[DFT (r2SCAN)] La2RhIr4Ge3 [P-4m2]: Im ε_inter at ħω = 3 eV = 14, Im ε_inter at ħω = 5 eV = 9.0
[DFT (r2SCAN)] Sr2Au3GaSn4 [P-4m2]: Im ε_inter at ħω = 3 eV = 15, Im ε_inter at ħω = 5 eV = 5.2
[DFT (r2SCAN)] Nb3AuGa [P2_13]: Im ε_inter at ħω = 0.5 eV = 102, Im ε_inter at ħω = 0.75 eV = 71, Im ε_inter at ħω = 1 eV = 48, Im ε_inter at ħω = 1.25 eV = 42, Im ε_inter at ħω = 1.5 eV = 41, Im ε_inter at ħω = 2 eV = 30
[DFT (r2SCAN)] Ca2InSi2 [P4/mbm]: Im ε_inter at ħω = 3 eV = 17, Im ε_inter at ħω = 5 eV = 5.7
[r2SCAN+rVV10] Y2CoC [Immm]: Im ε_inter at ħω = 3 eV = 7.9, Im ε_inter at ħω = 5 eV = 4.4
[DFT (r2SCAN)] SrLaNi4 [F-43m]: Im ε_inter at ħω = 3 eV = 16, Im ε_inter at ħω = 5 eV = 9.1
[DFT (r2SCAN)] Ba2Mg2SnSi [P4mm]: Im ε_inter at ħω = 0.5 eV = 9.5, Im ε_inter at ħω = 0.75 eV = 4.4, Im ε_inter at ħω = 1 eV = 4.5, Im ε_inter at ħω = 1.25 eV = 4.8, Im ε_inter at ħω = 1.5 eV = 6.4, Im ε_inter at ħω = 2 eV = 23
[r2SCAN+rVV10] IrIn4S2 [C2/m]: Im ε_inter at ħω = 0.5 eV = 4.1, Im ε_inter at ħω = 0.75 eV = 15, Im ε_inter at ħω = 1 eV = 17, Im ε_inter at ħω = 1.25 eV = 14, Im ε_inter at ħω = 1.5 eV = 10, Im ε_inter at ħω = 2 eV = 6.7
[DFT (r2SCAN)] Y2RhIrB2N2 [P-4m2]: Im ε_inter at ħω = 0.5 eV = 11, Im ε_inter at ħω = 0.75 eV = 19, Im ε_inter at ħω = 1 eV = 40, Im ε_inter at ħω = 1.25 eV = 19, Im ε_inter at ħω = 1.5 eV = 10, Im ε_inter at ħω = 2 eV = 10
[r2SCAN+rVV10] Sc3ZrBi4 [Cmmm]: Im ε_inter at ħω = 0.5 eV = 11, Im ε_inter at ħω = 0.75 eV = 13, Im ε_inter at ħω = 1 eV = 12, Im ε_inter at ħω = 1.25 eV = 14, Im ε_inter at ħω = 1.5 eV = 14, Im ε_inter at ħω = 2 eV = 18
[DFT (r2SCAN)] CuAgZnGa [P4mm]: Im ε_inter at ħω = 3 eV = 6.2, Im ε_inter at ħω = 5 eV = 5.4
[DFT (r2SCAN)] MgAg4Ga4 [C2/m]: Im ε_inter at ħω = 0.5 eV = 113, Im ε_inter at ħω = 0.75 eV = 71, Im ε_inter at ħω = 1 eV = 56, Im ε_inter at ħω = 1.25 eV = 42, Im ε_inter at ħω = 1.5 eV = 27, Im ε_inter at ħω = 2 eV = 15
[DFT (r2SCAN)] Y6C2PTe3 [C2/m]: Im ε_inter at ħω = 0.5 eV = 3.5, Im ε_inter at ħω = 0.75 eV = 0.91, Im ε_inter at ħω = 1 eV = 0.31, Im ε_inter at ħω = 1.25 eV = 0.12, Im ε_inter at ħω = 1.5 eV = 1.1, Im ε_inter at ħω = 2 eV = 8.4
[DFT (r2SCAN)] ZnIn2Ga6 [P2/m]: Im ε_inter at ħω = 0.5 eV = 205, Im ε_inter at ħω = 0.75 eV = 120, Im ε_inter at ħω = 1 eV = 74, Im ε_inter at ħω = 1.25 eV = 55, Im ε_inter at ħω = 1.5 eV = 45, Im ε_inter at ħω = 2 eV = 26
[DFT (r2SCAN)] Y2CuAu3Ge4 [P-4m2]: Im ε_inter at ħω = 0.5 eV = 49, Im ε_inter at ħω = 0.75 eV = 32, Im ε_inter at ħω = 1 eV = 23, Im ε_inter at ħω = 1.25 eV = 32, Im ε_inter at ħω = 1.5 eV = 32, Im ε_inter at ħω = 2 eV = 23
[DFT (r2SCAN)] La4IrZn [F-43m]: Im ε_inter at ħω = 0.5 eV = 117, Im ε_inter at ħω = 0.75 eV = 69, Im ε_inter at ħω = 1 eV = 54, Im ε_inter at ħω = 1.25 eV = 48, Im ε_inter at ħω = 1.5 eV = 35, Im ε_inter at ħω = 2 eV = 19
[DFT (r2SCAN)] β-Ti3Au: Im ε_inter at ħω = 0.5 eV = 65, Im ε_inter at ħω = 0.75 eV = 55, Im ε_inter at ħω = 1 eV = 49, Im ε_inter at ħω = 1.25 eV = 52, Im ε_inter at ħω = 1.5 eV = 50, Im ε_inter at ħω = 2 eV = 20
[DFT (r2SCAN)] W2PdPt8 [C2/m]: Im ε_inter at ħω = 0.5 eV = 151, Im ε_inter at ħω = 0.75 eV = 94, Im ε_inter at ħω = 1 eV = 68, Im ε_inter at ħω = 1.25 eV = 57, Im ε_inter at ħω = 1.5 eV = 45, Im ε_inter at ħω = 2 eV = 31
[DFT (r2SCAN)] Ca2Pd2Au5In [P4/mbm]: Im ε_inter at ħω = 0.5 eV = 91, Im ε_inter at ħω = 0.75 eV = 60, Im ε_inter at ħω = 1 eV = 53, Im ε_inter at ħω = 1.25 eV = 27, Im ε_inter at ħω = 1.5 eV = 19, Im ε_inter at ħω = 2 eV = 10
[DFT (r2SCAN)] Sr2Rh2Cu3 [C2/m]: Im ε_inter at ħω = 3 eV = 9.0, Im ε_inter at ħω = 5 eV = 4.4
[DFT (r2SCAN)] V5Ga4 [I4/mmm]: Im ε_inter at ħω = 3 eV = 23, Im ε_inter at ħω = 5 eV = 10
[DFT (r2SCAN)] Ag6Al5 [P-1]: Im ε_inter at ħω = 3 eV = 9.9, Im ε_inter at ħω = 5 eV = 3.5
[DFT (r2SCAN)] Sc4Cu2In5 [P2/m]: Im ε_inter at ħω = 0.5 eV = 75, Im ε_inter at ħω = 0.75 eV = 49, Im ε_inter at ħω = 1 eV = 34, Im ε_inter at ħω = 1.25 eV = 24, Im ε_inter at ħω = 1.5 eV = 21, Im ε_inter at ħω = 2 eV = 16
[DFT (r2SCAN)] HfPd7Ge2 [I4/mmm]: Im ε_inter at ħω = 3 eV = 14, Im ε_inter at ħω = 5 eV = 7.2